DFT results

Within r2SCAN meta-GGA, orthorhombic RbZnAlF6 (space group Imma, No. 74) is found to have an enthalpy of formation of -3.3 eV atom⁻¹. cubic Li3ReH6 (space group Fm-3m, No. 225) was studied in PET-OMat-S (machine-learned potential), where its enthalpy of formation equals -0.1 eV atom⁻¹. cubic La12Co6Ag (space group Im-3, No. 204) was studied in r2SCAN meta-GGA, where its enthalpy of formation equals 0.0 eV atom⁻¹. Within HSE06 hybrid DFT, cubic KVCl6 (space group F-43m, No. 216) is found to have an enthalpy of formation of -1.3 eV atom⁻¹. Within DFT-LDA, rhombohedral LiBiTe2 (space group R-3m, No. 166) is found to have an enthalpy of formation of -0.5 eV atom⁻¹. Within r2SCAN meta-GGA, LiSb3O4F2 (space group Amm2) is found to have an enthalpy of formation of -1.7 eV atom⁻¹. Within r2SCAN meta-GGA, gamma-yttrium disilicate (space group P2_1/c, No. 14) is found to have an enthalpy of formation of -3.5 eV atom⁻¹. tetragonal UP2Se6 (space group P4_2/m, No. 84) was studied in r2SCAN+rVV10, where its enthalpy of formation equals -0.6 eV atom⁻¹. Within r2SCAN-L, tetragonal Pd2Ag2Zn (space group I4/mmm, No. 139) is found to have an enthalpy of formation of -0.3 eV atom⁻¹. monoclinic BaNb2O6 (barium metaniobate) (space group C2/m, No. 12) was studied in AM05, where its enthalpy of formation equals -2.9 eV atom⁻¹. orthorhombic WP2 (tungsten diphosphide) (space group Cmc2_1, No. 36) was studied in r2SCAN meta-GGA, where its enthalpy of formation equals -0.4 eV atom⁻¹. Within r2SCAN meta-GGA, monoclinic La5Ru2 (space group C2/c, No. 15) is found to have an enthalpy of formation of -0.3 eV atom⁻¹. Within r2SCAN meta-GGA, L21 Ir2MnAl is found to have an enthalpy of formation of -0.7 eV atom⁻¹. ZrAuGa (space group F-43m) was studied in DFT (PBEsol), where its enthalpy of formation equals -0.6 eV atom⁻¹. monoclinic Si3C4 (space group C2/m, No. 12) was studied in PET-OMAD-S (machine-learned potential), where its enthalpy of formation equals 0.1 eV atom⁻¹. Within r2SCAN meta-GGA, hexagonal Mg3PdAl3Ge2 (space group P-62m, No. 189) is found to have an enthalpy of formation of -0.4 eV atom⁻¹.